Computed values

Crystal & Space group & Case & Method & Result \\
\hline
Ge$_4$Ir$_2$Sr$_3$ & C2/m & - & DFT (r2SCAN) & Sr 4d partial density of states at the Fermi level per eV per Sr atom 0.25; Ir 5d partial density of states at the Fermi level per eV per Ir atom 0.52; Ge 4s partial density of states at the Fermi level per eV per Ge atom 0.038; Ge 4p partial density of states at the Fermi level per eV per Ge atom 0.38 \\
Ge$_{13}$PRhSi$_{17}$ & P1 & - & DFT (r2SCAN) & Si 3p orbital occupancy per atom 2.7; Si 3p-band center vs. E$_F$ (occupied states) -4.22 eV; P 3p orbital occupancy per atom 3.6; P 3p-band center vs. E$_F$ (occupied states) -4.56 eV \\
Ba$_4$O$_{12}$PbZr$_3$ & Im-3m & +1.6% axial strain in the [111] direction & DFT (r2SCAN) & lowest zone-center optical phonon frequency (negative if imaginary) 54.06 cm^-1 \\
Ba$_4$Bi$_2$O & I4mm & - & hybrid DFT (HSE06) & cell parameter a 5.274 Å; lattice parameter c 18.93 Å; ρ$_{calc}$ 6.203 g/cc; average nearest-neighbor distance 3.045 Å \\
InGa2P3 & I-4m2 & -2.4% biaxial strain in the (001) plane & DFT-PBEsol & volume per atom 21 Å3/atom \\
GeLiNdO$_4$ & Pbcn & at 300 kelvin & DFT (r2SCAN) & lattice thermal conductivity 4.6 W m⁻¹ K⁻¹; lattice thermal conductivity κ$_{pure}$ of isotopically pure material 4.7 W m⁻¹ K⁻¹; κ$_{lat}$ (grain size 100 nm) 3.3 W m⁻¹ K⁻¹; thermal diffusivity of the lattice 1.7 mm²/s; volumetric specific heat at constant volume 2.65 MJ/(m³ K); anharmonic phonon line width in % of frequency (heat-capacity-weighted average) 2.1 \\
CaNb$_2$O$_6$ & Pbam & - & DFT (r2SCAN) & electron band mass 0.83 mₑ \\
Bi$_2$Se$_2$Te & R-3m & - & HSE06 with spin-orbit coupling & HSE06 band gap including spin–orbit coupling 0.26 eV; E$_{inv}$ (HSE06, negative for inverted bands) -0.49 eV; topological gap (HSE06) 0.26 eV \\